r2SCAN+U predicts that Cu2CoO4 in Fd-3m has a cell volume V of 562.2 Å³ and a number of formula units Z of 8.